Calculated properties

PET-OMat-S (machine-learned potential) run on WTaCN (space group Pmm2) finished: cell volume (Z = 1) = 43.14 Å³
LDA run on Ga3AsSb2 (space group P3m1) finished: cell volume = 155.2 Å³, number of formula units Z = 1
r²SCAN+rVV10 run on TiNiPt3 intermetallic (space group Cm) finished: cell volume = 141.9 Å³, number of atoms in the cell = 10, volume per atom = 14.19 Å³
HSE12s run on Ti6C2N (space group P42/mnm) finished: cell volume (Z = 2) = 225.5 Å³
r²SCAN+rVV10 run on GeAs4Se7 (space group P-3m1) finished: cell volume (12 atoms) = 274.6 Å³
GGA-PBE run on Ag2HfWS6 (space group R3) finished: cell volume (hexagonal axes, 30 atoms) = 616.7 Å³
r²SCAN+U run on KNiPO4·H2O (space group Pmn2_1) finished: cell volume (Z = 2) = 215.0 Å³
PET-OMAD-S (machine-learned potential) run on SnHfLaNaO6 (space group I-4) finished: cell volume (20 atoms) = 261.5 Å³
r²SCAN run on MnCu14Ge (manganese copper germanide) (space group Amm2) finished: cell volume (Z = 2) = 379.5 Å³
GFN1-xTB (tight binding) run on In2PAs (space group P-4m2) finished: cell volume = 109.0 Å³, number of formula units Z = 1
r²SCAN+rVV10 run on Na2CeBr6 (space group R-3) finished: cell volume (hexagonal axes) = 854.8 Å³, number of formula units Z = 3, volume per atom = 31.66 Å³
RPBE run on C (space group Fd-3m) finished: cell volume = 46.27 Å³, number of atoms in the cell = 8, volume per atom = 5.784 Å³
r²SCAN+rVV10 run on AlGa2SbTe6 (space group R-3m) finished: cell volume (hexagonal axes, Z = 3) = 867.0 Å³
r²SCAN run on SrCaMoTe4 (space group P2/m) finished: cell volume (Z = 8) = 1819 Å³
r²SCAN run on HfZrAg10 (space group I4/mmm) finished: cell volume = 433.4 Å³, number of formula units Z = 2
GGA-PBEsol run on Cs4TiSe4 (cesium titanium selenide) (space group P-43m) finished: cell volume = 354.9 Å³, number of atoms in the cell = 9, volume per atom = 39.44 Å³
HSE run on Co8O17P4Cl3 (space group P1) finished: cell volume (Z = 1) = 407.0 Å³, volume per atom = 12.72 Å³
r²SCAN run on Cu2AlGaSe4 (space group I-4) finished: cell volume = 347.5 Å³, number of formula units Z = 2
GGA-PBEsol run on MnSe (manganese selenide) (space group R-3m) finished: cell volume (hexagonal axes, 6 atoms) = 111.6 Å³
r²SCAN run on PtYPO (space group P4/nmm) finished: cell volume = 129.3 Å³, number of atoms in the cell = 8, volume per atom = 16.17 Å³
r²SCAN run on Cd3Pb2Se5 (space group Imm2) finished: cell volume = 648.8 Å³, number of atoms in the cell = 20
GGA-PBEsol run on FeB (iron boride) (space group I4_1/amd) finished: cell volume = 124.7 Å³, number of formula units Z = 8
r²SCAN+rVV10 run on AlCrSe3 (aluminum chromium selenide) (space group P2_1/m) finished: cell volume = 234.7 Å³, number of atoms in the cell = 10, volume per atom = 23.47 Å³
r²SCAN+rVV10 run on orthorhombic perovskite CaCsI3 finished: cell volume (Z = 4) = 862.8 Å³
r²SCAN run on La2Cu2O5 (lanthanum copper oxide) (space group C2/c) finished: cell volume (108 atoms) = 1395 Å³
GGA-PBEsol run on CoPdN3 (cobalt palladium nitride) (space group R3c) finished: cell volume (hexagonal axes) = 282.2 Å³, number of formula units Z = 6, volume per atom = 9.407 Å³
r²SCAN run on Mg2Pd3Sn (space group P-3m1) finished: cell volume = 98.24 Å³, number of formula units Z = 1, volume per atom = 16.37 Å³
SevenNet-l3i5+D3(BJ) (machine-learned potential) run on In2Al3As5 (space group C2) finished: cell volume (20 atoms) = 500.7 Å³
r²SCAN+rVV10 run on MgI2 (magnesium iodide) (space group Pbcn) finished: cell volume = 400.9 Å³, number of formula units Z = 4, volume per atom = 33.41 Å³
r²SCAN run on Ni4TiZrHfAs4 (space group Pm) finished: cell volume = 170.7 Å³, number of formula units Z = 1
LDA run on Y6SbO12 (space group R-3) finished: cell volume (hexagonal axes) = 744.0 Å³, number of atoms in the cell = 57
LDA run on CuSe (copper selenide) (space group C2/m) (remark: doubtful: it relaxed to a cell whose proportions differ from the given one's by over 8%) finished: cell volume (Z = 4) = 125.5 Å³